Computed values

When lanthanum aluminum hydride (LaAlH6) (space group R-3m) (temperature: 300, doping: 19) is calculated with a constant relaxation time in r2SCAN with spin-orbit coupling, the n-type Seebeck coefficient S (10¹⁹ cm⁻³, 300 K, CRTA) is -327 μV K⁻¹ and the thermopower at 300 K for 10¹⁹ cm⁻³ hole doping within the constant scattering time approximation is 409 μV K⁻¹.